calcium monotelluride (CaTe) in P6₃/mmc; r2SCAN+rVV10; unit cell volume (4 atoms): 129.2 Å³
Rb₃ScBr₆ in R3̄; DFT-LDA; unit cell volume (hexagonal axes): 1044 Å³; number of atoms in the cell: 30; volume per atom: 34.80 Å³
Sr₂MgTeO₆ in I4/m; r2SCAN+rVV10; unit cell volume (Z = 2): 245.6 Å³
Ba4Al6O12Te in I-43m; HSE06 hybrid DFT; unit cell volume: 883.8 Å³; number of formula units Z: 2; volume per atom: 19.21 Å³
MgCu₂I₄ in I4̄2m; DFT (PBEsol); unit cell volume (Z = 2): 439.6 Å³
MoMnSb₂ in Cm; r2SCAN+rVV10; unit cell volume (Z = 40): 3488 Å³
Ti₂Co in I4/mmm; DFT (PBEsol); unit cell volume: 82.44 Å³; number of atoms in the cell: 6; volume per atom: 13.74 Å³
C₁₅H₉BF₂O₃ in P1̄; r2SCAN+rVV10; unit cell volume (Z = 2): 583.2 Å³
MgCr₅Te₈ in F4̄3m; MACE-MPA-0 (machine-learned potential); unit cell volume (56 atoms): 1573 Å³
zinc-blende CdTe in F-43m; DFT (PBEsol); unit cell volume (Z = 4): 274.3 Å³
LaYCu₂O₂Te₂ in P4mm; HSE06 hybrid DFT; unit cell volume (Z = 1): 157.1 Å³
Ge in Ia-3; PET-MAD-S 1.6 (machine-learned potential); unit cell volume: 339.2 Å³; number of atoms in the cell: 16
Rh₆PtCu in C2/m; MACE-MPA-0 (machine-learned potential); unit cell volume: 224.9 Å³; number of atoms in the cell: 16
boron nitride (BN) in P6̄m2; r2SCAN+rVV10; unit cell volume: 34.96 Å³; number of atoms in the cell: 4; volume per atom: 8.741 Å³
Pb₃Se₄ in Pbam; DFT (PBEsol); unit cell volume: 391.3 Å³; number of formula units Z: 2
NaLiHg2Bi2 in P-3m1; r2SCAN meta-GGA; unit cell volume: 165.1 Å³; number of formula units Z: 1